DFT results

When Ba2PdAu (P4/mmm) is calculated with r²SCAN, the mean interband ε2 from 800 to 2500 nm is 5.2.
We ran HSE on electrons trapped by the film itself in amorphous La2Si2O7 (mean over sites) (remark: this method missed its lab check; a learned potential made the glass; often inside a band) and found that its vertical level above valence band (charge -1 to -2) is 6.43 eV and its vertical level below conduction band (charge -1 to -2) is -0.49 eV.
We ran HSE06+D3(BJ) on Pd3TaTeSe7 (Pm) and found that its volume is 20.3 Å³ per atom.
We ran r²SCAN+rVV10 on FrAs4O6Br (P6/mmm) and found that its mean electron mass is 0.41 electron masses.
We ran r²SCAN with spin–orbit coupling on holes in eulytite (bismuth orthosilicate) and found that its Seebeck coefficient at 900 K (doping 1e+18 per cm³) is 748 μV/K, its Seebeck coefficient at 900 K (doping 1e+19 per cm³) is 550 μV/K, its Seebeck coefficient at 900 K (doping 1e+20 per cm³) is 352 μV/K and its Seebeck coefficient at 900 K (doping 1e+21 per cm³) is 159 μV/K.
When ZrRhNiCu (Pmmm) (ε_[001] = +4.5%, uniaxial) is calculated with GGA-PBEsol, the lowest optical phonon at the zone centre (negative if imaginary) is 139.2 cm⁻¹.
We ran r²SCAN on Rh3NiGa2 (P-3m1) and found that its lattice constant a is 4.208 Å, its lattice constant c is 5.156 Å, its density is 10.64 g/cm³, its mean distance to the nearest neighbour is 2.543 Å, its shortest distance from Rh to its first shell of neighbours is 2.526 Å and its longest distance from Rh to its first shell of neighbours is 2.996 Å.
When the hexagonal Tc (0001)/orthorhombic Cd2GeAs4 (100) interface is calculated with r²SCAN+rVV10 (remark: this method failed a lab check: work of separation), the work of separation is 2.57 J/m².
We ran r²SCAN on Ba2AgF8 (Immm) and found that its highest phonon frequency is 603 cm-1, its highest longitudinal phonon frequency at gamma is 597 cm-1, its mean phonon frequency is 218 cm-1, its Debye temperature of the mean phonon frequency is 418 K, its widest phonon gap is 99 cm-1 and its zero point energy is 40.5 meV/atom.
We ran r²SCAN+rVV10 with HSE06 band edges on P-3m1 La2O2S(01-11) on P4/nmm LaSF(101), fit 2 and found that its valence offset (film less substrate) is -0.466 eV and its conduction offset (film less substrate) is 1.26 eV.
We ran r²SCAN on the (013) surface of Ni2PtGa3 (P212121) (no spin) and found that its surface energy is 1.56 J/m².
When VZnHgGa (Pmma) is calculated with HISS (remark: doubtful: it includes the strain energy of another functional's geometry), the energy relative to the Pmmm order is 21.71 meV/atom.